Crystal	Symmetry	Functional	Result
O₈TaTiV₂	P2/m	PET-OMat-S (machine-learned potential)	unit-cell volume 132.4 Å³; number of formula units Z 1; volume per atom 11.03 Å³
Cs₂F₆InLi	R3̄m	r²SCAN	cell volume (hexagonal axes) 1014 Å³; number of atoms in the cell 60
As₃BiGaIn₃	Amm2	PW91	volume of the unit cell (16 atoms) 496.5 Å³
TiNbVO6	P21	r²SCAN	cell volume V (18 atoms) 194.8 Å³
ZrSiO3	R-3	r2SCAN+U+rVV10	conventional cell volume (hexagonal axes, 30 atoms) 363.3 Å³
CdCl2-type CdBr2	R-3m	r2SCAN+D3(BJ)	cell volume V (hexagonal axes, 9 atoms) 260.4 Å³; volume per atom 28.93 Å³
icosahedral boron arsenide (B₆As)	-	PBEsol+D3(BJ)	cell volume (hexagonal axes, Z = 6) 378.7 Å³
MoW₂	P3̄m1	PBE	conventional cell volume 47.83 Å³; number of formula units Z 1
Hf₂MgO₅	Cmcm	r²SCAN	unit cell volume 423.7 Å³; number of atoms in the cell 32; volume per atom 13.24 Å³
H₃Na₂Rb	Immm	r2SCAN+D3(BJ)	unit cell volume (12 atoms) 213.7 Å³
Heusler Co₂SnTi	Fm3̄m	PBE	cell volume 225.7 Å³; number of atoms in the cell 16
CsO₆TaU	Pnma	r²SCAN	volume of the conventional unit cell (36 atoms) 630.4 Å³